First-principles data

1. cubic perovskite barium tin oxide, (210) surface plane, half a layer of BaO termination above SnO₂, from the bulk band edges: HSE surface electron affinity (EA) 3.4 eV; vs experiment: BaSnO3 (Pm-3m): surface electron affinity 3.91 eV
2. rubidium copper trichloride [C2/c], (001) surface plane, Cl termination above Cu, from the bulk band edges: r²SCAN surface electron affinity (EA) 6.4 eV
3. C₂H₆N₄O₄PRb [Fdd2], (010) surface plane, H (out of NH) termination above NH (out of NH₂), CO, O, H (out of NH₂), NH, RbP, N (out of NH) and NH₂, from the bulk band edges: r²SCAN+rVV10 surface electron affinity (EA) 0.0 eV
4. Cu2ZnSnSe2S2 [Fmm2], (010) surface, ending in ZnSnS2 over Se, from the bulk band edges: r²SCAN surface electron affinity (EA) 5.1 eV
5. Ge5Si [P-62m], (10-10) surface, 11.9 Å film, hydrogen-capped: r²SCAN surface electron affinity (EA) 3.4 eV
6. Sr₈Bi₄OF₂ [I4/mmm], (101) surface plane, SrO termination above Sr, from the bulk band edges: HSE surface electron affinity (EA) 1.1 eV
7. half-Heusler LiAlSi, (100) surface plane, half a layer of Si termination above LiAl, from the bulk band edges: r²SCAN surface electron affinity (EA) 4.5 eV
8. Gd₃CuO₆ [P1̄], (110) surface plane, 11.8 Å film: GGA-PBEsol (remark: doubtful: the cells may differ in a second way, such as a distortion that only some of them made, so their differences needn't come from the stated change) surface electron affinity (EA) 4.9 eV
9. Ba2GeP2 [P21/c], (11-1) surface, ending in P over Ba, from the bulk band edges: HSE surface electron affinity (EA) 2.2 eV
10. LaMg₂NbN₄ [Pmn2₁], (010) surface plane, Mg₂N₂ termination above N, from the bulk band edges: HSE surface electron affinity (EA) 1.8 eV
11. CsHg₂GaSe₄, slab cut parallel to the (001) plane, about 9 Å thick (on the ordered crystal's own axes), with Cd for the outermost Hg: HISS electron affinity (EA) 3.5 eV
12. CsTaB₂O₆ [Pmn2₁], (110) surface plane, BO₂ termination above 2 O, from the bulk band edges: r²SCAN surface electron affinity (EA) 2.3 eV